{"compound": "MgHfNbC", "space_group": "P2/m", "method": "OFR2", "unit cell volume [Å³]": 133.2, "number of atoms in the cell": 8}
{"compound": "RaSe₂", "space_group": "C2/c, monoclinic", "method": "r2SCAN+rVV10", "unit cell volume (Z = 4) [Å³]": 425.6, "volume per atom [Å³]": 35.47}
{"compound": "hcp Pt", "space_group": "P6₃/mmc, hexagonal", "method": "EAM (force field)", "remark": "doubtful: it relaxed to a cell whose proportions differ from the given one's by over 8%", "unit cell volume (2 atoms) [Å³]": 30.80}
{"compound": "RbMgCuC4", "space_group": "I-4m2", "method": "r2SCAN meta-GGA", "unit cell volume [Å³]": 409.1, "number of formula units Z": 2, "volume per atom [Å³]": 29.22}
{"compound": "ZnBeS₂", "space_group": "Pna2₁, orthorhombic", "method": "r2SCAN meta-GGA", "unit cell volume [Å³]": 269.1, "number of formula units Z": 4}
{"compound": "BaTiO3", "space_group": "Amm2", "method": "MS2", "unit cell volume [Å³]": 128.3, "number of formula units Z": 2}
{"compound": "Zn3BeSe4", "space_group": "I-42m", "method": "HSE06+D3", "unit cell volume [Å³]": 329.0, "number of atoms in the cell": 16}
{"compound": "alpha-NaVO3", "space_group": "C2/c", "method": "r2SCAN meta-GGA", "unit cell volume [Å³]": 554.0, "number of atoms in the cell": 40}
{"compound": "Tl₃Np₂VS₆", "space_group": "C2/m, monoclinic", "method": "r2SCAN meta-GGA", "unit cell volume (Z = 2) [Å³]": 608.2, "volume per atom [Å³]": 25.34}
{"compound": "Pb2CGe", "space_group": "P3m1", "method": "r2SCAN+SOC", "unit cell volume [Å³]": 297.4, "number of formula units Z": 3, "volume per atom [Å³]": 24.78}
{"compound": "BaHfInP₃", "space_group": "Cmcm, orthorhombic", "method": "r2SCAN meta-GGA", "unit cell volume [Å³]": 593.3, "number of formula units Z": 4}
{"compound": "W₂AgPt", "space_group": "Pmm2, orthorhombic", "method": "r2SCAN meta-GGA", "unit cell volume [Å³]": 62.63, "number of formula units Z": 1, "volume per atom [Å³]": 15.66}
{"compound": "ordered Hf₀.₂₅Zr₀.₇₅Se₃", "space_group": "Cm, monoclinic", "method": "r2SCAN+D3(BJ)", "unit cell volume [Å³]": 763.9, "number of atoms in the cell": 32, "volume per atom [Å³]": 23.87}
{"compound": "CsNaNb₂O₆", "space_group": "P4/mmm, tetragonal", "method": "r2SCAN meta-GGA", "unit cell volume [Å³]": 131.5, "number of formula units Z": 1, "volume per atom [Å³]": 13.15}
{"compound": "Bi2YAlO6", "space_group": "P4/mmm", "method": "CHGNet 0.3.0 (machine-learned potential)", "unit cell volume [Å³]": 137.4, "number of formula units Z": 1, "volume per atom [Å³]": 13.74}
{"compound": "MoRu₃", "space_group": "P6₃/mmc, hexagonal", "method": "HISS", "unit cell volume [Å³]": 108.3, "number of formula units Z": 2, "volume per atom [Å³]": 13.54}